Simulation summary

## FeCoPt4Ni4 (P4mm, tetragonal)
GGA-PBEsol results
volume of the conventional unit cell: 125.2 Å³
number of atoms in the cell: 10

## Y2Au2Te (P-6m2)
LDA results
cell volume V: 125.3 Å³
number of formula units Z: 1

## W2Si3 (I4/mmm, tetragonal)
r²SCAN results
unit cell volume (10 atoms): 136.7 Å³

## RbNiO6I (P312, trigonal)
PET-OMAD-S (machine-learned potential) results
unit cell volume: 139.6 Å³
number of atoms in the cell: 9
volume per atom: 15.51 Å³

## rutile TaO2
PET-OMat-S (machine-learned potential) results
unit cell volume (Z = 2): 71.70 Å³
volume per atom: 11.95 Å³

## AlIrCl6 (C2, monoclinic)
r²SCAN+rVV10 results
volume of the unit cell: 351.7 Å³
number of atoms in the cell: 16
volume per atom: 21.98 Å³

## AuSbTe (Pca2_1, orthorhombic)
r²SCAN results
volume of the unit cell: 356.6 Å³
number of formula units Z: 4

## InAs (P4_2/mnm, tetragonal)
HSE06 results
conventional cell volume (8 atoms): 240.4 Å³

## Cd6Ga2N (Fm-3m)
PET-OMAD-S (machine-learned potential) results
unit cell volume (Z = 4): 690.2 Å³
volume per atom: 19.17 Å³

## Tl3Bi3PaS8 (R-3m, rhombohedral)
r²SCAN+rVV10 results
volume of the conventional unit cell (hexagonal axes): 1279 Å³
number of formula units Z: 3

## Pd2HfGe2 (I4/mmm, tetragonal)
SevenNet-l3i5 (machine-learned potential) results
unit cell volume: 172.7 Å³
number of atoms in the cell: 10

## Ca3Mn2Si3O12 (I41/a)
r²SCAN+U results
cell volume: 1758 Å³
number of atoms in the cell: 160
volume per atom: 10.99 Å³

## rhombohedral KNbO3
PET-OMat-S (machine-learned potential) results
unit cell volume (hexagonal axes): 205.5 Å³
number of formula units Z: 3

## NiPd2Co (P-6m2, hexagonal)
GGA-PBE results
unit cell volume (4 atoms): 53.53 Å³
volume per atom: 13.38 Å³

## LiMgAl2 (F-43m, cubic)
r²SCAN results
unit-cell volume: 279.4 Å³
number of atoms in the cell: 16
volume per atom: 17.46 Å³

## VTe2 (R3m, rhombohedral)
r²SCAN results
cell volume (hexagonal axes, 9 atoms): 247.0 Å³
volume per atom: 27.44 Å³